Calculated properties

Crystal & Symmetry & System & Theory & Remark & Specific surface energy [J/m²] \\
\hline
(100) TaLa2N3O surface & Immm & 5.9 Å thick & DFT (LDA) & doubtful: it includes the strain energy of another functional's geometry & 1.66 \\
(0001) Co3ScB2 surface & P6/mmm & a half-occupied layer of ScB2 termination above 3 Co & DFT (r2SCAN) & - & 3.23 \\
B19 MoRh & Pmma & (100) surface, 6.6 Å film & hybrid DFT (HSE06) & doubtful: it includes the strain energy of another functional's geometry & 2.74 \\
(11-1) Ca2Ba3Ge2N6 surface & C2/m & - & DFT (r2SCAN) & may be polar & 1.01 \\
Tl4Ta2S11 & P-1 & (001) surface, ending in Tl over S & r2SCAN+rVV10 & - & 0.27 \\
(010) InNiSr3O6 surface & C2/c & 2 Sr termination above 2 O & r2SCAN+U & - & 0.97 \\
(001) InFe4BaO7 surface & P21 & O termination above Fe, O and Fe & r2SCAN+U & - & 0.92 \\
(001) Ga3CuP2Se2 surface & P-4m2 & - & DFT (r2SCAN) & - & 0.37 \\
K3NaMg2Si2O8 & Pca21 & (101) surface & r2SCAN+rVV10 & may be polar & 1.03 \\
(100) Li2NH surface & Pnma & - & DFT (r2SCAN) & - & 0.42 \\
(110) Al3NiBeBO8 surface & Pmc21 & - & r2SCAN+U & - & 1.97 \\
(11-20) TlAsTe2 surface & R3m & 8.3 Å thick & DFT (r2SCAN) & - & 0.15 \\
AgSbSe & Pnma & (010) surface, 6.4 Å film & DFT (r2SCAN) & - & 0.26 \\
SrFe3O(PO4)3 & P21/m & (100) surface, ending in O over 2 O & r2SCAN+U & - & 0.75 \\
(103) Cd3CaSe4 surface & I-42m & - & r2SCAN+rVV10 & - & 0.56 \\
(110) MgAg2GeTe4 surface & I-4 & - & r2SCAN+rVV10 & - & 0.51 \\
(110) Al7Mg surface & Fm-3m & a half-occupied layer of Al termination above MgAl3 & DFT (r2SCAN) & - & 1.01 \\
(010) Bi2Tl3Rb3 surface & Cmcm & - & DFT (r2SCAN) & - & 0.14 \\
(010) double perovskite WCdSr2O6 surface & P21/c & - & DFT (r2SCAN) & - & 1.02 \\
(110) AgKCsSb surface & Ama2 & 12.8 Å thick & PET-OMat-S (machine-learned potential) & - & 0.37 \\
(001) MoLaN3 surface & P4mm & - & DFT (r2SCAN) & - & 1.36 \\
(01-1) C24H24Cl6Cu2N4O8 surface & P-1 & Cl termination above HCl, Cl, a half-occupied layer of C2H2, CH2 and H & r2SCAN+rVV10 & - & 0.13 \\
YScCu & P4/nmm & (101) surface, 11.1 Å film & GAM & doubtful: it includes the strain energy of another functional's geometry & 1.51 \\
(0001) Ge2TeS surface & P63mc & - & DFT (r2SCAN) & may be polar & 0.07 \\
(110) PdPtHfMg surface & F-43m & 6.8 Å thick & PET-OMat-S (machine-learned potential) & - & 1.27 \\
(201) AuLaSb2 surface & P4/nmm & - & r2SCAN+rVV10 & - & 0.96 \\
(010) U2Rb2O7 surface & P21/c & 2 O termination above RbUO & DFT (r2SCAN) & - & 0.50 \\
(213) chalcopyrite SnCdSb2 surface & - & - & DFT (r2SCAN) & - & 0.51 \\
(111) Al9Co2 surface & P21/c & without spin polarization & DFT (r2SCAN) & - & 1.39 \\
(10-10) WIr2O6 surface & P321 & - & DFT (r2SCAN) & - & 1.91 \\
TaGa2 & Cmcm & (001) surface, ending in half a plane of TaGa2 over TaGa2 & DFT (r2SCAN) & - & 1.94 \\
(11-23) Rh3NiCe2 surface & R-3m & - & DFT (r2SCAN) & - & 1.38 \\